* V6WCr (P4/mmm): r2SCAN meta-GGA crystal density 8.428 g/cc, mean nearest-neighbour (NN) spacing 2.573 angstrom, length of lattice vector a 4.220 angstrom, unit-cell parameter c 5.990 angstrom, average of the 8 shortest interatomic distances from the Cr site 2.558 angstrom
* amorphous Si₀.₄N₀.₄O₀.₂: r2SCAN+rVV10 (remark: a learned potential made the glass) density ρ 2.84 g/cc
* β-Ge₃N₄ (P6₃/m, hexagonal): r2SCAN meta-GGA crystal density 5.27 g/cc, ΔE vs. competing phases -155 meV/atom, energy of cohesion 4.56 eV/atom; vs experimental value: Ge3N4 (rhombohedral, R-3): density 5.25 g/cm³ (pycnometry)
* orthorhombic HfZr₂Ta₂O₁₁ (Pnma, orthorhombic): r2SCAN meta-GGA crystal density 8.92 g/cc, ΔE vs. competing phases 25 meV/atom, energy of cohesion 7.50 eV/atom
* Cu3O2 (Cmmm): r2SCAN+U crystal density 4.74 g/cc, ΔE vs. competing phases 55 meV/atom
* orthorhombic Fe₄GaAl₃ (Pmmm, orthorhombic): r2SCAN meta-GGA crystal density 6.08 g/cc, ΔE vs. competing phases -4 meV/atom, energy of cohesion 4.26 eV/atom, DOS at EF 0.22 per eV per atom
* amorphous P₁₂Ta₂₄Ti₆₄: r2SCAN meta-GGA (remark: a learned potential made the glass) mass per unit volume 7.682 g/cc, mean coordination 12.197, average bond distance 2.882 angstrom, formation energy per atom -0.232 eV/atom
* amorphous Si₀.₅₆Y₀.₄₄OxNy (N/(N+O) = 0.16): a learned potential density (d) 3.811 g/cc, number density n 75.324 atoms/nm³, average cation coordination 5.150
* rhombohedral Ba₃Pd₇B₂ (R3̄m, rhombohedral): r2SCAN meta-GGA crystal density 8.69 g/cc, ΔE vs. competing phases 47 meV/atom, energy of cohesion 4.46 eV/atom, DOS at EF 0.27 per eV per atom
* amorphous Mg₂₈N₁₉Ti₃₀Zr₂₃: r2SCAN meta-GGA (remark: a learned potential made the glass) mass per unit volume 4.216 g/cc, mean coordination 11.183, average bond distance 2.910 angstrom, formation energy per atom -0.501 eV/atom
* amorphous Si69Sr31 oxynitride with 28% N: a learned potential density (d) 3.258 g/cc, number density n 70.150 atoms/nm³, average cation coordination 4.898
* B4O5S (C2): r2SCAN+rVV10 crystal density 2.17 g/cc, ΔE vs. competing phases 64 meV/atom, energy of cohesion 6.42 eV/atom
* orthorhombic La₂Ir₂O₇ (Cmc2₁, orthorhombic): r2SCAN meta-GGA crystal density 8.98 g/cc, ΔE vs. competing phases 114 meV/atom, energy of cohesion 5.93 eV/atom, DOS at EF 0.30 per eV per atom
* monoclinic PdAlF₆ (C2/m, monoclinic): r2SCAN+rVV10 crystal density 4.388 g/cc, mean nearest-neighbour (NN) spacing 1.829 angstrom, length of lattice vector a 4.880 angstrom, unit-cell parameter c 4.860 angstrom, interaxial angle β in the conventional cell 106.1 degrees, average of the 6 shortest interatomic distances from the Pd site 2.030 angstrom
* Hg2GeSiAs4 (I-4): r2SCAN+rVV10 crystal density 6.82 g/cc, ΔE vs. competing phases 47 meV/atom, energy of cohesion 2.84 eV/atom, DOS at EF 0.00 per eV per atom
* amorphous Si₀.₅₉Al₀.₄₁OxNy (N/(N+O) = 0.59): r2SCAN+rVV10 (remark: a learned potential made the glass) volumetric mass density 3.00 g/cc
* cubic RaHfO₃ (Pm3̄m, cubic): r2SCAN meta-GGA crystal density 10.01 g/cc, ΔE vs. competing phases -55 meV/atom, energy of cohesion 6.84 eV/atom
* Fe4CoPd (P3m1): r2SCAN meta-GGA crystal density 8.67 g/cc, ΔE vs. competing phases 80 meV/atom, energy of cohesion 4.63 eV/atom, DOS at EF 0.86 per eV per atom
* Co6NiTa2Ti2 (P3m1): r2SCAN meta-GGA crystal density 10.34 g/cc, mean nearest-neighbour (NN) spacing 2.395 angstrom, length of lattice vector a 4.040 angstrom, unit-cell parameter c 9.884 angstrom, first-shell ⟨d⟩ at the Ti site 2.542 angstrom
* triclinic LaSbS₄ (P1̄, triclinic), NM calculation: r2SCAN+rVV10 crystal density 4.48 g/cc, energy of cohesion 4.33 eV/atom, DOS at EF 0.108 per eV per atom
* amorphous B₂O₃-doped SiO₂ (18.3 mol% B₂O₃): r2SCAN+rVV10 (remark: a learned potential made the glass) mass per unit volume 2.145 g/cc, E-modulus 54.204 GPa, average cation CN 3.688, average bond distance 1.556 angstrom, formation energy per atom -2.858 eV/atom
* monoclinic RbFeBP₂O₈(OH) (P2₁/c, monoclinic): r2SCAN+U crystal density 3.19 g/cc, ΔE vs. competing phases -13 meV/atom
* trigonal NaLa(SO₄)₂·H₂O (P3₁21, trigonal): r2SCAN meta-GGA crystal density 3.30 g/cc
* tetragonal MgMnPd₂ (P4/mmm, tetragonal): r2SCAN meta-GGA crystal density 7.92 g/cc